Calculated properties

crystal & symmetry & theory & result \\
\hline
SrMo2O5(SeO3)2 & P-1, no. 2 & r2SCAN+rVV10 & monolayer thickness excluding van der Waals radii 5.95 Å; basal spacing of the crystal 6.52 Å; shortest interlayer contact 2.80 Å \\
Sr2CuO2Br2 & I4/mmm, no. 139 & r2SCAN+rVV10 & monolayer thickness excluding van der Waals radii 6.26 Å; relaxation strain of the exfoliated layer -0.7 %; basal spacing of the crystal 8.62 Å; shortest interlayer contact 3.76 Å \\
UCl2F & Cmcm, no. 63 & r2SCAN+rVV10 & monolayer thickness excluding van der Waals radii 2.84 Å; basal spacing of the crystal 5.98 Å; shortest interlayer contact 3.41 Å \\